| Formula | Symmetry | Method | Result |
|---|---|---|---|
| half-Heusler HfIrSb | F-43m | r2SCANh | volume of the conventional unit cell (12 atoms) 247.0 Å³ |
| TaC | F-43m | PET-OMat-S (machine-learned potential) | volume of the conventional unit cell (8 atoms) 113.0 Å³; volume per atom 14.13 Å³ |
| Cs2AgO | C2/m | DFT (r2SCAN) | volume of the conventional unit cell (Z = 4) 542.7 Å³ |
| Hg3Sn2S2Te3 | R3m | DFT (r2SCAN) | volume of the conventional unit cell (hexagonal axes, Z = 3) 794.2 Å³ |
| C30H26Co3O16 | P-1 | r2SCAN+rVV10 | volume of the conventional unit cell 752.2 Å³; number of atoms in the cell 75 |
| VZrCN | R-3m | DFT-PBEsol | volume of the conventional unit cell (hexagonal axes) 249.5 Å³; number of atoms in the cell 24; volume per atom 10.39 Å³ |
| Ta2CN | P-3m1 | SevenNet-l3i5 (machine-learned potential) | volume of the conventional unit cell 90.46 Å³; number of atoms in the cell 8 |
| Hg3Zn2S5 | I-4m2 | LAK | volume of the conventional unit cell 488.8 Å³; number of formula units Z 2 |
| Pb2ZrSnO6 | Pmm2 | DFT-PBEsol | volume of the conventional unit cell 140.8 Å³; number of atoms in the cell 10; volume per atom 14.08 Å³ |
| CaY4Sb4Te | I4/mmm | DFT (r2SCAN) | volume of the conventional unit cell (Z = 2) 607.8 Å³; volume per atom 30.39 Å³ |
| Pd7Cd | Fm-3m | r2SCAN+D3(BJ) | volume of the conventional unit cell (32 atoms) 482.4 Å³ |
| Ge3Sc2Se3Te3 | C2/m | SevenNet-0 (machine-learned potential) | volume of the conventional unit cell 587.4 Å³; number of atoms in the cell 22 |
| W5Co | Cmmm | MACE-MPA-0 (machine-learned potential) | volume of the conventional unit cell 182.6 Å³; number of formula units Z 2 |
| CsNa2RhCl6 | R-3 | DFT (r2SCAN) | volume of the conventional unit cell (hexagonal axes) 929.3 Å³; number of atoms in the cell 30; volume per atom 30.98 Å³ |
| wurtzite CdSe | P63mc | DFT (r2SCAN) | volume of the conventional unit cell (4 atoms) 115.7 Å³ |
| Mg2Si2As3P | C2 | hybrid DFT (HSE06) | volume of the conventional unit cell (16 atoms) 363.5 Å³; volume per atom 22.72 Å³ |
| InCrO3 | Pna2_1 | MACE-MPA-0 (machine-learned potential) | volume of the conventional unit cell 222.3 Å³; number of formula units Z 4 |
| Hg3Cd3SeTe5 | P3m1 | Stillinger-Weber (force field) | volume of the conventional unit cell 393.2 Å³; number of atoms in the cell 12 |
| Pd5SnTe2 | Fmmm | rev-vdW-DF2 | volume of the conventional unit cell 635.6 Å³; number of formula units Z 4; volume per atom 19.86 Å³ |
| YFe4Si6 | I-42m | DFT (r2SCAN) | volume of the conventional unit cell 302.1 Å³; number of formula units Z 2 |
| BN | F-43m | PET-OMat-S+D3(BJ) (machine-learned potential) | volume of the conventional unit cell (8 atoms) 46.82 Å³ |
| alpha-AgF2 | Pbca | r2SCAN+rVV10 | volume of the conventional unit cell (Z = 4) 163.2 Å³; volume per atom 13.60 Å³ |
| ZrPtS2Se2 | Pm | BEEF-vdW | volume of the conventional unit cell (Z = 1) 145.2 Å³; volume per atom 24.21 Å³ |
| NbTaC | R3m | SevenNet-0 (machine-learned potential) | volume of the conventional unit cell (hexagonal axes, Z = 3) 128.0 Å³ |
| YMnAlSi2 | P-3m1 | DFT (r2SCAN) | volume of the conventional unit cell 199.6 Å³; number of atoms in the cell 10 |
| YMnGa | Amm2 | DFT (r2SCAN) | volume of the conventional unit cell 619.5 Å³; number of formula units Z 10 |
| cubic CsCaBr3 | - | r2SCAN+D3(BJ) | volume of the conventional unit cell (Z = 1) 182.6 Å³ |
| Tl2AgCuTe2 | P4/nmm | DFT (r2SCAN) | volume of the conventional unit cell (12 atoms) 338.6 Å³ |
| Sc3Pd2Ag | P4/mmm | r2SCAN+rVV10 | volume of the conventional unit cell (Z = 1) 110.5 Å³; volume per atom 18.42 Å³ |
| Sc12Ni6Sb | Im-3 | DFT (r2SCAN) | volume of the conventional unit cell (38 atoms) 733.8 Å³ |
| Hf2Zr2TiSe10 | Cm | r2SCAN+D3(BJ) | volume of the conventional unit cell (30 atoms) 741.4 Å³ |
| ZnSiCS | R3m | PET-OMat-S (machine-learned potential) | volume of the conventional unit cell (hexagonal axes) 170.9 Å³; number of atoms in the cell 12 |